Computed values

compound, symmetry, theory, calculated band gap [eV], lab value
BaGeF6, R-3, HSE06, 8.71, -
YCl2F, Immm, r2SCAN+rVV10, 4.77, -
silver copper palladium fluoride AgCu2PdF8, C2/m, r2SCAN+U, 0.00, -
cubic CdS, F-43m, HSE06, 2.11, "band gap = 2.42 eV (sphalerite, 298 K)"